Computed values

LaTa2Fe3 (space group P4/mmm), (110) surface, 8.6 Å film; PBEsol+DMFT; Sommerfeld coefficient γ: 49.266 mJ/(mol K²)
RuIrO4 (space group I41md); PBEsol+DMFT; Sommerfeld coefficient γ: 10.554 mJ/(mol K²)
tetragonal Ti4PtAg (space group P4/mmm); PBEsol+DMFT; Sommerfeld coefficient γ: 9.696 mJ/(mol K²)
MgGa2Se4 (space group I-4); r²SCAN+rVV10; constant-volume heat capacity at 50 K: 55.3 J/(mol K); constant-volume heat capacity at 100 K: 107.8 J/(mol K); constant-volume heat capacity at 200 K: 150.5 J/(mol K); constant-volume heat capacity at 298 K: 163.1 J/(mol K); constant-volume heat capacity at 600 K: 171.5 J/(mol K); constant-volume heat capacity at 1000 K: 173.6 J/(mol K)